DFT results

compound; symmetry; method; lowest optical phonon at the zone centre (negative if imaginary) [cm⁻¹]
orthorhombic Ag2AsS3; Imm2; DFT (LDA); 38.42